Computed values

| formula | space group | method | result |
|---|---|---|---|
| hexagonal TiMnP (titanium manganese phosphide) | P-62m | r²SCAN | E_hull 34 meV/atom; E_coh 4.79 eV/atom; DOS at the Fermi level 0.49 per eV per atom; unrenormalized Sommerfeld coefficient γ0 3.45 mJ/(mol K²); theoretical density 5.73 g/cc |
| V4RuRh4 | I4/mmm | r²SCAN | E_hull 89 meV/atom; E_coh 5.52 eV/atom; DOS at the Fermi level 0.88 per eV per atom; unrenormalized Sommerfeld coefficient γ0 18.63 mJ/(mol K²); theoretical density 9.71 g/cc |
| CuAgAl | P21/m | r²SCAN | E_hull 86 meV/atom; E_coh 3.53 eV/atom; DOS at the Fermi level 0.27 per eV per atom; unrenormalized Sommerfeld coefficient γ0 1.89 mJ/(mol K²); theoretical density 7.59 g/cc |
| LaAu5Ga2Sn | P4/mmm | r²SCAN | E_hull 38 meV/atom; E_coh 3.77 eV/atom; DOS at the Fermi level 0.38 per eV per atom; unrenormalized Sommerfeld coefficient γ0 8.10 mJ/(mol K²); theoretical density 12.65 g/cc; formation energy per atom including spin-orbit coupling -0.439 eV/atom |
| Ba4AlSn3 | Pmm2 | r²SCAN | E_hull 42 meV/atom; E_coh 3.39 eV/atom; DOS at the Fermi level 0.39 per eV per atom; unrenormalized Sommerfeld coefficient γ0 7.44 mJ/(mol K²); theoretical density 4.89 g/cc; formation energy per atom including spin-orbit coupling -0.703 eV/atom |
| Cs3Mn2InCl9 | P-3m1 | r²SCAN+U+rVV10 | E_hull 46 meV/atom; DOS at the Fermi level 0.13 per eV per atom; unrenormalized Sommerfeld coefficient γ0 4.7 mJ/(mol K²); theoretical density 3.75 g/cc |
| La2IrSn2 | C2/m | r²SCAN | E_hull 19 meV/atom; E_coh 5.18 eV/atom; DOS at the Fermi level 0.70 per eV per atom; unrenormalized Sommerfeld coefficient γ0 8.30 mJ/(mol K²); theoretical density 8.61 g/cc; formation energy per atom including spin-orbit coupling -0.880 eV/atom |
| tetragonal YTiMnGe2 (yttrium titanium manganese germanide) | I-4m2 | r²SCAN | E_hull 54 meV/atom; E_coh 4.64 eV/atom; DOS at the Fermi level 0.44 per eV per atom; unrenormalized Sommerfeld coefficient γ0 5.15 mJ/(mol K²); theoretical density 6.04 g/cc |